Calculated properties

We ran r²SCAN on Na2ZnSi3O8 (P21) and found that its bulk over shear modulus is 1.53, its longitudinal sound speed is 5.63 km/s, its transverse sound speed is 3.33 km/s, its mean sound speed is 3.69 km/s, its Debye temperature is 471 K and its minimum lattice thermal conductivity is 1.3 W/(m K).

We ran r²SCAN on ordered Ag2Se0.5S0.5 (P4mm) and found that its bulk over shear modulus is 2.58, its longitudinal sound speed is 2.44 km/s, its transverse sound speed is 1.23 km/s, its mean sound speed is 1.38 km/s, its Debye temperature is 143 K and its minimum lattice thermal conductivity is 0.33 W/(m K).

When NaBa2TcH6 (Fm-3m) is calculated with r²SCAN, the bulk over shear modulus is 1.68, the longitudinal sound speed is 4.40 km/s, the transverse sound speed is 2.54 km/s, the mean sound speed is 2.82 km/s, the Debye temperature is 351 K and the minimum lattice thermal conductivity is 0.92 W/(m K).

We ran r²SCAN on ordered Ba0.5Sr0.5AgO2 (I4/mmm) (remark: metallic, and in good metals electrons carry most of the heat) and found that its bulk over shear modulus is 1.92, its longitudinal sound speed is 5.05 km/s, its transverse sound speed is 2.80 km/s, its mean sound speed is 3.12 km/s, its Debye temperature is 370 K and its minimum lattice thermal conductivity is 0.94 W/(m K).

We ran r²SCAN on LaRuAl3 (P63/mmc) (remark: metallic, and in good metals electrons carry most of the heat) and found that its bulk over shear modulus is 1.58, its longitudinal sound speed is 5.71 km/s, its transverse sound speed is 3.35 km/s, its mean sound speed is 3.71 km/s, its Debye temperature is 405 K and its minimum lattice thermal conductivity is 0.93 W/(m K).

We ran r²SCAN on Ca8Mg2Ni (C2/m) (remark: metallic, and in good metals electrons carry most of the heat) and found that its bulk over shear modulus is 2.42, its longitudinal sound speed is 4.30 km/s, its transverse sound speed is 2.22 km/s, its mean sound speed is 2.48 km/s, its Debye temperature is 228 K and its minimum lattice thermal conductivity is 0.46 W/(m K).

When CaZnNiF6 (P42nm) is calculated with r2SCAN+U, the bulk over shear modulus is 3.11, the longitudinal sound speed is 5.95 km/s, the transverse sound speed is 2.82 km/s, the mean sound speed is 3.18 km/s, the Debye temperature is 405 K and the minimum lattice thermal conductivity is 1.2 W/(m K).

When AgTa2Te4 (Pm) is calculated with r2SCAN+rVV10 (remark: metallic, and in good metals electrons carry most of the heat), the bulk over shear modulus is 2.25, the longitudinal sound speed is 3.23 km/s, the transverse sound speed is 1.71 km/s, the mean sound speed is 1.91 km/s, the Debye temperature is 192 K and the minimum lattice thermal conductivity is 0.42 W/(m K).

We ran r²SCAN on MnSi4P4 (P1) (remark: metallic, and in good metals electrons carry most of the heat) and found that its bulk over shear modulus is 1.31, its longitudinal sound speed is 8.30 km/s, its transverse sound speed is 5.11 km/s, its mean sound speed is 5.64 km/s, its Debye temperature is 661 K and its minimum lattice thermal conductivity is 1.6 W/(m K).

We ran r2SCAN+U on Ba2MnO3F (P4/nmm) and found that its bulk over shear modulus is 2.24, its longitudinal sound speed is 5.02 km/s, its transverse sound speed is 2.66 km/s, its mean sound speed is 2.97 km/s, its Debye temperature is 353 K and its minimum lattice thermal conductivity is 0.92 W/(m K).

We ran r²SCAN on double perovskite Sr2CaIrO6 and found that its bulk over shear modulus is 2.13, its longitudinal sound speed is 5.78 km/s, its transverse sound speed is 3.11 km/s, its mean sound speed is 3.47 km/s, its Debye temperature is 431 K and its minimum lattice thermal conductivity is 1.2 W/(m K).

When ordered Cs0.5Li0.5Cl (C2/c) is calculated with r2SCAN+rVV10, the bulk over shear modulus is 2.13, the longitudinal sound speed is 3.07 km/s, the transverse sound speed is 1.65 km/s, the mean sound speed is 1.84 km/s, the Debye temperature is 179 K and the minimum lattice thermal conductivity is 0.38 W/(m K).

We ran r²SCAN on Na3BiO3 (I-43m) and found that its bulk over shear modulus is 1.56, its longitudinal sound speed is 4.14 km/s, its transverse sound speed is 2.43 km/s, its mean sound speed is 2.70 km/s, its Debye temperature is 320 K and its minimum lattice thermal conductivity is 0.79 W/(m K).

We ran r²SCAN on Hf3Nb2B6 (Cmmm) (remark: metallic, and in good metals electrons carry most of the heat) and found that its bulk over shear modulus is 1.19, its longitudinal sound speed is 7.03 km/s, its transverse sound speed is 4.43 km/s, its mean sound speed is 4.87 km/s, its Debye temperature is 642 K and its minimum lattice thermal conductivity is 1.7 W/(m K).

When SrPtO3 (Cmcm) is calculated with r²SCAN, the bulk over shear modulus is 2.11, the longitudinal sound speed is 5.48 km/s, the transverse sound speed is 2.96 km/s, the mean sound speed is 3.30 km/s, the Debye temperature is 424 K and the minimum lattice thermal conductivity is 1.2 W/(m K).

When A-site-ordered perovskite PrCu3Fe4O12 is calculated with r2SCAN+U, the bulk over shear modulus is 2.00, the longitudinal sound speed is 7.55 km/s, the transverse sound speed is 4.14 km/s, the mean sound speed is 4.61 km/s, the Debye temperature is 633 K and the minimum lattice thermal conductivity is 1.9 W/(m K).

When Tl2SnAs2S6 (P-3) is calculated with r2SCAN+rVV10, the bulk over shear modulus is 2.01, the longitudinal sound speed is 3.43 km/s, the transverse sound speed is 1.87 km/s, the mean sound speed is 2.09 km/s, the Debye temperature is 212 K and the minimum lattice thermal conductivity is 0.46 W/(m K).

When K2CoF6 (Fm-3m) is calculated with r2SCAN+U, the bulk over shear modulus is 2.10, the longitudinal sound speed is 3.57 km/s, the transverse sound speed is 1.93 km/s, the mean sound speed is 2.15 km/s, the Debye temperature is 262 K and the minimum lattice thermal conductivity is 0.69 W/(m K).

When Mg4NbPd5 (P4/mmm) is calculated with r²SCAN (remark: metallic, and in good metals electrons carry most of the heat), the bulk over shear modulus is 2.18, the longitudinal sound speed is 5.03 km/s, the transverse sound speed is 2.68 km/s, the mean sound speed is 3.00 km/s, the Debye temperature is 356 K and the minimum lattice thermal conductivity is 0.92 W/(m K).

When TaNi2Al5 (I4/mmm) is calculated with r²SCAN (remark: metallic, and in good metals electrons carry most of the heat), the bulk over shear modulus is 1.59, the longitudinal sound speed is 6.58 km/s, the transverse sound speed is 3.85 km/s, the mean sound speed is 4.27 km/s, the Debye temperature is 531 K and the minimum lattice thermal conductivity is 1.4 W/(m K).

When VFe4AlSi2 (R-3m) is calculated with r²SCAN, the bulk over shear modulus is 1.49, the longitudinal sound speed is 8.44 km/s, the transverse sound speed is 5.02 km/s, the mean sound speed is 5.56 km/s, the Debye temperature is 752 K and the minimum lattice thermal conductivity is 2.1 W/(m K).

We ran r²SCAN on Ca3MgIr3 (Cmcm) (remark: metallic, and in good metals electrons carry most of the heat) and found that its bulk over shear modulus is 2.19, its longitudinal sound speed is 3.96 km/s, its transverse sound speed is 2.11 km/s, its mean sound speed is 2.36 km/s, its Debye temperature is 250 K and its minimum lattice thermal conductivity is 0.58 W/(m K).

We ran r²SCAN on KAu(NO3)4 (P21/c) and found that its bulk over shear modulus is 2.39, its longitudinal sound speed is 2.39 km/s, its transverse sound speed is 1.24 km/s, its mean sound speed is 1.39 km/s, its Debye temperature is 169 K and its minimum lattice thermal conductivity is 0.46 W/(m K).

When Mg3ZnGa3Ge2 (P-62m) is calculated with r²SCAN (remark: metallic, and in good metals electrons carry most of the heat), the bulk over shear modulus is 3.46, the longitudinal sound speed is 4.24 km/s, the transverse sound speed is 1.94 km/s, the mean sound speed is 2.18 km/s, the Debye temperature is 248 K and the minimum lattice thermal conductivity is 0.65 W/(m K).